Simulation summary

According to r2SCAN, monoclinic potassium copper iron selenide (KCuFeSe2) (P21/c, no. 14) has a unit-cell volume of 438.0 Å³ and a number of formula units Z of 4.

According to r2SCAN, tetragonal potassium cobalt iodide (K2CoI4) (P-421c, no. 114) has a unit cell volume of 675.6 Å³ and a number of formula units Z of 2.

According to r2SCAN, triclinic strontium gallium iridium oxide (Sr24GaIr7O48) (P-1, no. 2) has a unit cell volume of 1131 Å³ and a number of formula units Z of 1.

At the r2SCAN level, orthorhombic Ca2IrCu intermetallic (Amm2, no. 38) shows a unit cell volume (Z = 2) of 182.3 Å³.

At the r2SCAN level, cubic barium palladium silicide (Ba4Pd3Si20) (Pm-3n, no. 223) shows a conventional cell volume of 1120 Å³ and a number of atoms in the cell of 54.

According to HISS, NbRu2Al (Fm-3m) has a unit cell volume of 227.8 Å³ and a number of formula units Z of 4.

At the PBEsol level, antipolar orthorhombic zirconium dioxide shows a unit-cell volume (24 atoms) of 279.9 Å³.

At the PET-OMAD-S (machine-learned potential) level, tetragonal Ba2SrCaTi4O12 (I4/mmm, no. 139) shows a volume of the unit cell (40 atoms) of 482.0 Å³.

At the HSE06 level, tetragonal ZrTiAg2In2 intermetallic (P-4m2, no. 115) shows a volume of the unit cell of 130.1 Å³ and a number of formula units Z of 1.

According to r2SCAN, Y5Pt2O12 (C2/m) has a unit-cell volume (Z = 2) of 503.9 Å³.

At the r2SCAN level, orthorhombic cesium gold chloride (Cs4Au2Cl) (Fdd2, no. 43) shows a cell volume V (Z = 8) of 2994 Å³.

At the MACE-MPA-0 (machine-learned potential) level, trigonal hafnium tantalum oxide (HfTa2O6) (P-3m1, no. 164) (remark: doubtful: it relaxed to a cell whose proportions differ from the given one's by over 8%) shows a volume of the unit cell of 95.24 Å³ and a number of formula units Z of 1.

At the PET-OMat-S (machine-learned potential) level, tetragonal Cr5Mo2 intermetallic (I4/mmm, no. 139) shows a unit cell volume of 180.6 Å³ and a number of formula units Z of 2.

At the PBEsol level, tetragonal MnFe2Al3 intermetallic (P4/mmm, no. 123) shows a conventional cell volume of 71.05 Å³ and a number of formula units Z of 1.

At the MACE-MPA-0 (machine-learned potential) level, Mg3ZnO4 (P3m1) shows a unit cell volume of 97.80 Å³ and a number of formula units Z of 1.

According to r2SCAN, Zn2(OH)4·3H2O (C2) has a cell volume (Z = 2) of 305.1 Å³.